According to r2SCAN+rVV10, trigonal KNaPaCl6 in P-31c, trigonal has an energy separation to the next valence band of the same spin of 0.00 eV.

At the HSE06 level, trigonal W3MoTe2Se6 in P3m1, trigonal shows a theoretical band gap Eg of 0.90 eV.

According to r²SCAN, trigonal BaZn2As2 in P-3m1, trigonal (temperature: 300 K) has a median mean free path of heat carriers of 44 nm, a v_median of heat-carrying phonons of 2.2 km s⁻¹ and a τ_median of heat-conducting phonons of 17 ps.

At the r2SCAN+rVV10 level, Ba2AlBiAs in P21/m shows a ρλ along the worst axis of 313 ×10⁻¹⁶ Ω m².